{"compound": "V3S4", "space_group": "P6_3/m", "method": "HSE", "minimum electron effective mass m*_e,min over all directions [m_e]": 1.9, "largest eigenvalue of the electron effective-mass tensor [m_e]": 3.5, "density-of-states mass of conduction electrons [m_e]": 3.3, "effective DOS N_c (T = 300 K) [per cm³]": 1.5e+20, "effective mass (holes) [m_e]": 3.6, "minimum hole effective mass over all directions [m_e]": 3.3}
{"compound": "LaPtO3", "space_group": "Pbcm", "method": "HSE", "minimum electron effective mass m*_e,min over all directions [m_e]": 0.86, "density-of-states mass of conduction electrons [m_e]": 5.4, "effective DOS N_c (T = 300 K) [per cm³]": 3.1e+20, "effective mass (holes) [m_e]": 4.8, "minimum hole effective mass over all directions [m_e]": 3.3, "m_h* in the heaviest direction [m_e]": 9.0}